{"compound": "magnesium cadmium selenide MgCdSe₂", "space_group": "No. 115", "system": "temperature: 300", "method": "Boltzmann equation in the hybrid HSE06", "average lattice thermal conductivity at 300 K from the Boltzmann transport equation (HSE06) [W/m·K]": 8.20, "κ_L along the lowest-κ direction at 300 K (HSE06, BTE) [W/m·K]": 7.20, "max-to-min anisotropy ratio of the phonon thermal conductivity at 300 K from HSE06 BTE calculations": 1.21, "mean relative phonon linewidth at 300 K (BTE, HSE06) [%]": 1.04, "ratio of coherences' conductivity κ_C to total lattice thermal conductivity at 300 K (Boltzmann equation, HSE06) [%]": 0.65}
{"compound": "beryllium orthovanadate (Be₃V₂O₈)", "space_group": "No. 81", "system": "temperature: 300", "method": "Boltzmann equation in the hybrid HSE06", "average lattice thermal conductivity at 300 K from the Boltzmann transport equation (HSE06) [W/m·K]": 18.56, "smallest principal value of the lattice thermal conductivity tensor at 300 K (HSE06) [W/m·K]": 18.5, "max-to-min anisotropy ratio of the phonon thermal conductivity at 300 K from HSE06 BTE calculations": 1.00, "mean relative phonon linewidth at 300 K (BTE, HSE06) [%]": 0.84, "ratio of coherences' conductivity κ_C to total lattice thermal conductivity at 300 K (Boltzmann equation, HSE06) [%]": 1.34}
{"compound": "Zn₃Al₂SeS₅", "space_group": "No. 8", "system": "temperature: 300", "method": "Boltzmann equation in the hybrid HSE06", "average lattice thermal conductivity at 300 K from the Boltzmann transport equation (HSE06) [W/m·K]": 9.98, "smallest principal value of the lattice thermal conductivity tensor at 300 K (HSE06) [W/m·K]": 9.00, "max-to-min anisotropy ratio of the phonon thermal conductivity at 300 K from HSE06 BTE calculations": 1.17, "mean relative phonon linewidth at 300 K (BTE, HSE06) [%]": 1.25, "ratio of coherences' conductivity κ_C to total lattice thermal conductivity at 300 K (Boltzmann equation, HSE06) [%]": 1.52}
{"compound": "Ge3P4", "space_group": "P-43m", "system": "temperature: 300", "method": "Boltzmann equation in the hybrid HSE06", "average lattice thermal conductivity at 300 K from the Boltzmann transport equation (HSE06) [W/m·K]": 24.67, "κ_L along the lowest-κ direction at 300 K (HSE06, BTE) [W/m·K]": 24.67, "max-to-min anisotropy ratio of the phonon thermal conductivity at 300 K from HSE06 BTE calculations": 1.00, "mean relative phonon linewidth at 300 K (BTE, HSE06) [%]": 0.28, "ratio of coherences' conductivity κ_C to total lattice thermal conductivity at 300 K (Boltzmann equation, HSE06) [%]": 0.54}
{"compound": "calcium tantalum vanadium oxide CaTa₄VO₁₂", "space_group": "No. 1", "system": "temperature: 300", "method": "Boltzmann equation in the hybrid HSE06", "remark": "without scattering by spins", "average lattice thermal conductivity at 300 K from the Boltzmann transport equation (HSE06) [W/m·K]": 3.56, "κ_L along the lowest-κ direction at 300 K (HSE06, BTE) [W/m·K]": 2.79, "max-to-min anisotropy ratio of the phonon thermal conductivity at 300 K from HSE06 BTE calculations": 1.52}
{"compound": "tungsten trioxide (WO₃)", "space_group": "No. 14", "system": "temperature: 300", "method": "Boltzmann equation in the hybrid HSE06", "average lattice thermal conductivity at 300 K from the Boltzmann transport equation (HSE06) [W/m·K]": 7.87, "κ_L along the lowest-κ direction at 300 K (HSE06, BTE) [W/m·K]": 5.16, "max-to-min anisotropy ratio of the phonon thermal conductivity at 300 K from HSE06 BTE calculations": 1.98, "mean relative phonon linewidth at 300 K (BTE, HSE06) [%]": 2.74, "ratio of coherences' conductivity κ_C to total lattice thermal conductivity at 300 K (Boltzmann equation, HSE06) [%]": 7.36}
{"compound": "TiPdPb", "space_group": "F-43m", "system": "temperature: 300", "method": "Boltzmann equation in the hybrid HSE06", "average lattice thermal conductivity at 300 K from the Boltzmann transport equation (HSE06) [W/m·K]": 10.05, "κ_L along the lowest-κ direction at 300 K (HSE06, BTE) [W/m·K]": 10.05, "max-to-min anisotropy ratio of the phonon thermal conductivity at 300 K from HSE06 BTE calculations": 1.00, "mean relative phonon linewidth at 300 K (BTE, HSE06) [%]": 1.01, "ratio of coherences' conductivity κ_C to total lattice thermal conductivity at 300 K (Boltzmann equation, HSE06) [%]": 0.85}
{"compound": "CrP2O7", "space_group": "P21", "system": "temperature: 300", "method": "Boltzmann equation in the hybrid HSE06", "remark": "without scattering by spins", "average lattice thermal conductivity at 300 K from the Boltzmann transport equation (HSE06) [W/m·K]": 4.69, "κ_L along the lowest-κ direction at 300 K (HSE06, BTE) [W/m·K]": 3.60, "max-to-min anisotropy ratio of the phonon thermal conductivity at 300 K from HSE06 BTE calculations": 1.75}
{"compound": "Ca4Al2Si2O11", "space_group": "Cc", "system": "temperature: 300", "method": "Boltzmann equation in the hybrid HSE06", "average lattice thermal conductivity at 300 K from the Boltzmann transport equation (HSE06) [W/m·K]": 2.31, "κ_L along the lowest-κ direction at 300 K (HSE06, BTE) [W/m·K]": 2.04, "max-to-min anisotropy ratio of the phonon thermal conductivity at 300 K from HSE06 BTE calculations": 1.25, "mean fractional phonon linewidth ⟨Γ/ω⟩ at T = 300 K from HSE06 [%]": 4.0, "ratio of coherences' conductivity κ_C to total lattice thermal conductivity at 300 K (Boltzmann equation, HSE06) [%]": 49.40}